First-principles data

* GaTi2SiN5 (P2/c): r2SCAN volume per atom 10.3 Å³/atom